r2SCAN-L gives MgCdTe2 (P-4m2) an alloy formation enthalpy from the F-43m parent compounds CdTe and MgTe of 1.402 meV/atom.